Calculated properties

Task: estimate the PET-OMat-S+D3(BJ) (machine-learned potential) result for Al2TeSe (space group R3m).
Answer: cell volume V (hexagonal axes) 328.2 Å³, number of atoms in the cell 12 and volume per atom 27.35 Å³